Calculated properties

## CrInO4 [P-3m1]
DFT-PBEsol results
volume of the unit cell: 192.8 Å³
number of formula units Z: 2
volume per atom: 16.06 Å³

## Mn₂Au₂O₅ [P2/c, no. 13]
r2SCAN+U results
volume of the conventional unit cell (Z = 4): 449.6 Å³

## Ti₅W₃CN₃ [Imm2, no. 44]
SevenNet-l3i5 (machine-learned potential) results
cell volume: 298.4 Å³
number of formula units Z: 2

## SrCaAu₂In₂ [C2/m, no. 12]
DFT-r2SCAN results
cell volume V: 308.5 Å³
number of atoms in the cell: 12
volume per atom: 25.70 Å³

## AlIn₂GaTe₂SeS [Cm, no. 8]
HSE06+D3(BJ) results
unit cell volume (16 atoms): 459.4 Å³

## Ir₂SnPb₇ [Cm, no. 8]
DFT-PBEsol results
unit cell volume (20 atoms): 511.6 Å³
volume per atom: 25.58 Å³

## VMoO₅ [P4/n, no. 85]
r2SCAN+U+rVV10 results
volume of the unit cell: 176.1 Å³
number of formula units Z: 2

## YP [Fm-3m, no. 225]
DFT (LDA) results
volume of the unit cell: 171.8 Å³
number of formula units Z: 4
volume per atom: 21.48 Å³

## PbSi₃C₄ [Pmm2, no. 25]
GFN1-xTB (tight binding) results
volume of the unit cell: 99.56 Å³
number of atoms in the cell: 8

## YMg₃Hf₁₂C₄N₁₂ [Fmm2, no. 42]
DFT-r2SCAN results
unit-cell volume (Z = 4): 1516 Å³
volume per atom: 11.84 Å³

## Ta₂O₅ [P6/mmm, no. 191]
DFT-r2SCAN results
unit cell volume (Z = 1): 145.0 Å³
volume per atom: 20.71 Å³

## Sn2GeSiO8 [Pmmm]
rigid-ion Morse (force field) results
volume of the conventional unit cell (12 atoms): 125.3 Å³

## PbGaAlSe₄ [P4/nbm, no. 125]
DFT-r2SCAN results
unit cell volume: 373.0 Å³
number of formula units Z: 2
volume per atom: 26.65 Å³

## CuNi₂PtO₅ [Cmmm, no. 65]
r2SCAN+U results
volume of the unit cell: 1515 Å³
number of formula units Z: 16

## CaCd2As2 [P-3m1]
DFT-PBEsol results
unit-cell volume (5 atoms): 117.8 Å³

## Al₂SiO₅ [C2/c, no. 15]
DFT-r2SCAN results
unit cell volume (32 atoms): 269.5 Å³